Calculated properties

According to r2SCAN, Cs2Ni3S4 [Fmmm] (at 600 K) has a median speed (heat carriers along the best direction) of 1.7 km/s and a median lifetime (heat carriers along the best direction) of 2.5 ps.
According to r2SCAN+U+rVV10, HgCrCl2 [C2/m] has a hole mass (along b) of 0.70 m_e, a hole mass (along c) of 0.72 m_e and a hole mass (normal to the bc plane) of 28 m_e.
According to r2SCAN, Sc2Pd2Ag [C2/c] has a resistivity times mean free path along worst axis of 27.4 ×10⁻¹⁶ Ω m².
According to r2SCAN, Y2Cu2In [P4/mbm] has an interband ε2 (0.5 eV) of 49, an interband ε2 (0.75 eV) of 31, an interband ε2 (1 eV) of 34, an interband ε2 (1.25 eV) of 27, an interband ε2 (1.5 eV) of 16 and an interband ε2 (2 eV) of 14.